Rb4TeSeS4 [Cm, monoclinic] by r2SCAN+D3(BJ) (remark: doubtful: it includes the strain energy of another functional's geometry) => formation energy -1.04 eV/atom
BaCa2La [R3m] by r²SCAN => Ba 5p electron count per atom (filled states) 6.0, occupied Ba 5p band centre relative to E_F -14.41 eV, La 5d electron count per atom (filled states) 2.5, occupied La 5d band centre relative to E_F -0.83 eV, La 4f electron count per atom (filled states) 0.1, occupied La 4f band centre relative to E_F -0.65 eV
Sc2V2O7 [C2/m] by HSE => computed maximum gap around the Fermi energy 2.573 eV, computed highest occupied to lowest unoccupied eigenvalue gap 1.289 eV, highest spin magnetic moment among all atomic sites 0.872 μB
AgAs2 [P2_1/c, monoclinic] by r²SCAN => mean atoms-in-molecules (AIM) charge on Ag 0.16 e, mean atoms-in-molecules (AIM) charge on As -0.08 e
Mn6Co5Ga(010) [Cmmm, orthorhombic], 6.0 Å film by GGA-PBEsol => surface energy 2.77 J/m²
Ca4Ag2ZnGa [R-3m, rhombohedral] by r²SCAN => Ga 4p electron count per atom (filled states) 3.4, occupied Ga 4p band centre relative to E_F -1.12 eV
FeCo6Ge3 [P2_1/m, monoclinic] by r²SCAN => average Bader volume of Fe 10.6 Å³, average Bader volume of Co 11.2 Å³, average Bader volume of Ge 13.1 Å³
AuIBr3 [P1, triclinic] by r2SCAN+rVV10 => average volume per atom 32.6 Å³/atom